Calculated properties

ZnCo2O4 [Fd-3m] / HSE06+D3 (remark: the highest polar mode's) / zone-centre transverse optical phonon frequency: 705 cm^-1
rock-salt EuTe [Fm-3m] / HSE06+D3 / zone-centre transverse optical phonon frequency: 117 cm^-1; vs observed: zone-centre TO phonon = 102.3 cm⁻¹ (IR measurements)